First-principles data

α-quartz SiO2 | GGA-PBEsol | conventional cell volume: 116.1 Å³ | number of atoms in the cell: 9
CrB-type VB (Cmcm) | PET-OMAD-S (machine-learned potential) | conventional cell volume (Z = 4): 70.89 Å³
orthorhombic Bi1 Li1 Mn1 O1 (#51) | WC | conventional cell volume: 135.3 Å³ | number of atoms in the cell: 8
tetragonal As3 Rb1 Zn4 (#123) | TPSS | conventional cell volume: 176.1 Å³ | number of formula units Z: 1 | volume per atom: 22.02 Å³
In2Ir2O7 (Fd-3m) | r2SCAN meta-GGA | conventional cell volume (88 atoms): 1004 Å³
cubic Al6 Ca4 O16 W1 (#217) | PBE0 | conventional cell volume: 823.5 Å³ | number of formula units Z: 2 | volume per atom: 15.25 Å³
monoclinic Sn2 Sr1 Zn1 (#11) | PET-OMat-S (machine-learned potential) | conventional cell volume: 224.8 Å³ | number of atoms in the cell: 8 | volume per atom: 28.10 Å³
tetragonal Ca2 Hf1 S4 (#139) | GGA-PBEsol | conventional cell volume: 332.2 Å³ | number of formula units Z: 2
tetragonal La2 Ni3 P4 Pt1 (#115) | r2SCAN meta-GGA | conventional cell volume: 160.7 Å³ | number of atoms in the cell: 10 | volume per atom: 16.07 Å³
rhombohedral As2 Cu4 K1 (#166) | PW91 | conventional cell volume (hexagonal axes): 385.3 Å³ | number of formula units Z: 3
tetragonal As2 Ba3 In1 Na1 O5 Sc2 (#119) | r2SCAN meta-GGA | conventional cell volume: 530.0 Å³ | number of atoms in the cell: 28
cotunnite-type MgH2 | GGA-PBEsol | conventional cell volume: 97.06 Å³ | number of formula units Z: 4 | volume per atom: 8.088 Å³
MnSiN2 (Pna21) | r2SCAN meta-GGA | conventional cell volume: 171.2 Å³ | number of atoms in the cell: 16
trigonal Ag1 Cu1 F8 Ti1 (#156) | mBEEF | conventional cell volume: 145.0 Å³ | number of atoms in the cell: 11
tetragonal Pb1 S2 Sn1 (#123) | PET-OMAD-S (machine-learned potential) | conventional cell volume (Z = 1): 98.76 Å³ | volume per atom: 24.69 Å³
orthorhombic Ga1 Ni1 Yb2 (#38) | r2SCAN meta-GGA | conventional cell volume: 175.8 Å³ | number of atoms in the cell: 8
cubic Ga16 Pt7 Zr6 (#225) | r2SCAN meta-GGA | conventional cell volume: 1958 Å³ | number of atoms in the cell: 116
orthorhombic Cd2 Pb2 S3 Se1 (#25) | GGA-PBEsol | conventional cell volume: 242.6 Å³ | number of atoms in the cell: 8
SrZn2F6 (P-31m) | PET-MAD-S 1.6 (machine-learned potential) | conventional cell volume: 127.5 Å³ | number of atoms in the cell: 9 | volume per atom: 14.17 Å³
SbSeCl (P21/m) | rVV10 | conventional cell volume (Z = 2): 173.6 Å³
monoclinic Au5 Ta1 (#10) | GGA-PBEsol | conventional cell volume: 102.7 Å³ | number of formula units Z: 1
monoclinic Ac1 La1 S2 Se2 Tl2 (#10) | SG4 | conventional cell volume (Z = 1): 243.4 Å³ | volume per atom: 30.43 Å³
monoclinic Br4 Cs2 O2 Pu1 (#12) | GGA-PBEsol | conventional cell volume: 573.4 Å³ | number of formula units Z: 2
tetragonal Br2 Cd1 Cl2 Rb2 (#139) | r2SCAN meta-GGA | conventional cell volume: 467.5 Å³ | number of atoms in the cell: 14 | volume per atom: 33.39 Å³
Ga3N2P (Imm2) | GGA-PBEsol | conventional cell volume: 166.2 Å³ | number of atoms in the cell: 12
hexagonal Fe1 Ir2 Zn1 (#187) | r2SCAN meta-GGA | conventional cell volume (4 atoms): 54.44 Å³ | volume per atom: 13.61 Å³
orthorhombic Ge1 Ni1 Ta1 (#62) | r2SCAN meta-GGA | conventional cell volume (Z = 4): 167.6 Å³
trigonal Cr1 N2 W1 (#164) | GGA-PBEsol (remark: doubtful) | conventional cell volume (4 atoms): 35.86 Å³
cubic Ir1 Ni7 (#225) | AM05 | conventional cell volume: 348.3 Å³ | number of atoms in the cell: 32
LuBi2InS6 (Pmn21) | r2SCAN+rVV10 | conventional cell volume: 485.6 Å³ | number of atoms in the cell: 20
cubic Ag1 F6 Ta1 (#225) | r2SCAN meta-GGA | conventional cell volume: 659.8 Å³ | number of formula units Z: 4
monoclinic Cl2 Mo1 O2 (#9) | r2SCAN+D4 | conventional cell volume (20 atoms): 423.4 Å³ | volume per atom: 21.17 Å³